Calculated properties

Task: estimate the r²SCAN result for Y2Pt4InAl (P-3m1).
Answer: energy above hull 42 meV/atom, cohesive energy 5.77 eV/atom, states at Fermi level 0.50 per eV per atom, unenhanced Sommerfeld coefficient 9.36 mJ/(mol K²), density 11.74 g/cm³ and formation energy with spin-orbit coupling -1.116 eV/atom

Task: estimate the r²SCAN result for La4IrSb (P21/m).
Answer: energy above hull 90 meV/atom, cohesive energy 5.05 eV/atom, states at Fermi level 0.84 per eV per atom, unenhanced Sommerfeld coefficient 11.88 mJ/(mol K²), density 7.34 g/cm³ and formation energy with spin-orbit coupling -0.813 eV/atom

Q: What does r²SCAN give for CaLaPdGe2 (C2/m)?
A: The energy above hull is 63 meV/atom, the cohesive energy is 4.44 eV/atom, the states at Fermi level is 0.41 per eV per atom, the unenhanced Sommerfeld coefficient is 4.80 mJ/(mol K²) and the density is 6.21 g/cm³.

Task: estimate the r²SCAN result for CaRu2Ge2 (I4/mmm).
Answer: energy above hull 0.0 meV/atom, cohesive energy 5.05 eV/atom, states at Fermi level 0.38 per eV per atom, unenhanced Sommerfeld coefficient 4.45 mJ/(mol K²) and density 7.13 g/cm³

Q: What does r²SCAN give for LaNi5Ge3 (Cmcm)?
A: The energy above hull is 0.0 meV/atom, the cohesive energy is 4.83 eV/atom, the states at Fermi level is 0.54 per eV per atom, the unenhanced Sommerfeld coefficient is 11.34 mJ/(mol K²) and the density is 8.08 g/cm³.

Task: estimate the r²SCAN result for Sc2PdGa2 (C2/m).
Answer: energy above hull 21 meV/atom, cohesive energy 4.35 eV/atom, states at Fermi level 0.53 per eV per atom, unenhanced Sommerfeld coefficient 6.20 mJ/(mol K²) and density 6.00 g/cm³

Task: estimate the r²SCAN result for Ti3Nb3Si2 (R32).
Answer: energy above hull 96 meV/atom, cohesive energy 5.78 eV/atom, states at Fermi level 1.16 per eV per atom, unenhanced Sommerfeld coefficient 21.92 mJ/(mol K²) and density 6.19 g/cm³

Q: What does r²SCAN give for HfRuAl (Cmcm)?
A: The energy above hull is 76 meV/atom, the cohesive energy is 6.10 eV/atom, the states at Fermi level is 0.51 per eV per atom, the unenhanced Sommerfeld coefficient is 3.57 mJ/(mol K²), the density is 10.1 g/cm³ and the formation energy with spin-orbit coupling is -0.688 eV/atom.